Simulation summary

With r2SCAN, we obtain for monoclinic NbMn₂P₁₂ [C2/c, No. 15] a nearest-neighbour Mn–P distance of 2.19 Å, a nearest-neighbour P–P distance of 2.19 Å and a nearest-neighbour Nb–P distance of 2.57 Å.

With r2SCAN, we obtain for Eu3Pd4P4 [Pmmm] a nearest-neighbour P–P distance of 2.29 Å, a nearest-neighbour Pd–P distance of 2.38 Å, a nearest-neighbour Eu–Pd distance of 3.10 Å and a nearest-neighbour Eu–P distance of 3.11 Å.

With r2SCAN, we obtain for monoclinic Pd₈Al₂Si [C2/m, No. 12] a nearest-neighbour Pd–Si distance of 2.38 Å and a nearest-neighbour Pd–Al distance of 2.46 Å.

Calculations on monoclinic Cs₂LaInBr₆ [P2₁/c, No. 14] with r2SCAN+rVV10 yield a nearest-neighbour La–Br distance of 2.93 Å, a nearest-neighbour In–Br distance of 3.18 Å and a nearest-neighbour Cs–Br distance of 3.60 Å.

With r2SCAN, we obtain for trigonal K₃NaHg₂F₉ [P3̄m1, No. 164] a nearest-neighbour Hg–F distance of 2.17 Å, a nearest-neighbour Na–F distance of 2.19 Å and a nearest-neighbour K–F distance of 2.93 Å.

With r2SCAN, we obtain for tetragonal VMnRh₂ [P4/mmm, No. 123] a nearest-neighbour Mn–Rh distance of 2.65 Å and a nearest-neighbour V–Rh distance of 2.65 Å.

Calculations on tetragonal La₅Ag₂Zn [I4/mcm, No. 140] with r2SCAN yield a nearest-neighbour Ag–Ag distance of 3.11 Å, a nearest-neighbour La–Zn distance of 3.15 Å and a nearest-neighbour La–Ag distance of 3.19 Å.

Calculations on tetragonal CaPtGaAl₂ [I4mm, No. 107] with r2SCAN yield a nearest-neighbour Pt–Al distance of 2.49 Å, a nearest-neighbour Pt–Ga distance of 2.51 Å and a nearest-neighbour Ca–Ga distance of 3.16 Å.

With r2SCAN, we obtain for orthorhombic CsCaRhF₆ [Imma, No. 74] a nearest-neighbour Rh–F distance of 1.97 Å, a nearest-neighbour Ca–F distance of 2.21 Å and a nearest-neighbour Cs–F distance of 3.14 Å.

With r2SCAN, we obtain for cubic MgHfCoNi [F4̄3m, No. 216] a nearest-neighbour Hf–Co distance of 2.67 Å, a nearest-neighbour Mg–Co distance of 2.67 Å and a nearest-neighbour Mg–Ni distance of 2.67 Å.

With r2SCAN, we obtain for triclinic AgPbF₆ [P1̄, No. 2] a nearest-neighbour Pb–F distance of 2.02 Å and a nearest-neighbour Ag–F distance of 2.10 Å.

With r2SCAN+rVV10, we obtain for rhombohedral Na₃MgIn₃Cl₈ [R3̄m, No. 166] a nearest-neighbour Mg–Cl distance of 2.53 Å, a nearest-neighbour Na–Cl distance of 2.76 Å and a nearest-neighbour In–Cl distance of 3.15 Å.